First-principles data

LiCaAlF6 (LiCAF)
functional: RPBE
unit cell volume: 229.5 Å³
number of formula units Z: 2
volume per atom: 12.75 Å³

Hf3Zr4Ge in #25
functional: MACE-MPA-0 (machine-learned potential)
unit cell volume (Z = 1): 174.4 Å³
volume per atom: 21.80 Å³

Sr2MnSb2 in #62
functional: r2SCAN+rVV10
unit cell volume (Z = 12): 1913 Å³
volume per atom: 31.88 Å³

RuNi3 in #221
functional: PBEsol
unit cell volume: 44.57 Å³
number of atoms in the cell: 4

CoMnN2 in #160
functional: r2SCAN
unit cell volume (hexagonal axes): 123.0 Å³
number of atoms in the cell: 12

Al5P4As in #160
functional: LDA
unit cell volume (hexagonal axes): 613.5 Å³
number of formula units Z: 3
volume per atom: 20.45 Å³

C2H6Br5SeTa in #36
functional: rVV10
unit cell volume (Z = 4): 1176 Å³

Re3Pd5 in #65
functional: MACE-MPA-0 (machine-learned potential)
unit cell volume: 241.2 Å³
number of atoms in the cell: 16
volume per atom: 15.07 Å³

ReAl5 in #38
functional: HSE06
unit cell volume: 177.4 Å³
number of atoms in the cell: 12
volume per atom: 14.79 Å³

rock-salt ZrN in #225
functional: PET-OMat-S (machine-learned potential)
unit cell volume: 97.08 Å³
number of atoms in the cell: 8
volume per atom: 12.13 Å³

YRhAuAg in #47
functional: r2SCAN
unit cell volume (Z = 1): 72.60 Å³

CuAu-ordered CuInS2 in #115
functional: BEEF-vdW
unit cell volume (4 atoms): 89.23 Å³

UFeSe3 in #63
functional: PBEsol
unit cell volume (20 atoms): 365.3 Å³

fluorite-type PtGa2 in #225
functional: r2SCAN
unit cell volume (12 atoms): 209.0 Å³
volume per atom: 17.42 Å³

alpha-PbO2-type GeO2 in #60
functional: r2SCAN+U
unit cell volume (Z = 4): 109.6 Å³
volume per atom: 9.130 Å³

ZrNb3C2N2 in #47
functional: PBEsol
unit cell volume (Z = 1): 88.64 Å³
volume per atom: 11.08 Å³

Sc6CoNi in #47
functional: PBEsol
unit cell volume (8 atoms): 155.6 Å³

matlockite-type SrClF
functional: revPBE
unit cell volume (Z = 2): 128.3 Å³
volume per atom: 21.39 Å³

Ta4Ge3C in #215
functional: PET-OMAD-S (machine-learned potential)
unit cell volume: 166.3 Å³
number of atoms in the cell: 8

γ-CuI in F-43m
functional: PBEsol
unit cell volume (Z = 4): 209.9 Å³
volume per atom: 26.23 Å³

Rb2ZrPdAs2 in #115
functional: r2SCAN+rVV10
unit cell volume: 160.8 Å³
number of atoms in the cell: 6

Ti3TaRh4 in Pmma
functional: r2SCAN
unit cell volume (16 atoms): 240.8 Å³

TiTa2NbO8 in #21
functional: r2SCAN
unit cell volume: 282.7 Å³
number of atoms in the cell: 24

Li2MgSe2 in #156
functional: r2SCAN+rVV10
unit cell volume (5 atoms): 100.9 Å³

CuBr2 in #12
functional: r2SCAN+rVV10
unit cell volume (6 atoms): 150.4 Å³
volume per atom: 25.07 Å³

CaPtF6 in #148
functional: r2SCAN
unit cell volume (hexagonal axes): 351.6 Å³
number of formula units Z: 3

LuYMn2Co8 in P6/mmm
functional: r2SCAN
unit cell volume: 169.6 Å³
number of formula units Z: 1

Li3PaS4 in #13
functional: r2SCAN
unit cell volume (Z = 2): 311.0 Å³

HFeSe2 in #62
functional: PBEsol
unit cell volume (Z = 4): 227.8 Å³

KCu2PSe4 in P213
functional: r2SCAN+rVV10
unit cell volume (32 atoms): 763.2 Å³
volume per atom: 23.85 Å³

CuH4WNTe4 in #82
functional: LDA
unit cell volume (22 atoms): 415.9 Å³

CdHg3S3Se in Amm2
functional: PET-MAD-S 1.6 (machine-learned potential)
unit cell volume: 429.1 Å³
number of formula units Z: 2
volume per atom: 26.82 Å³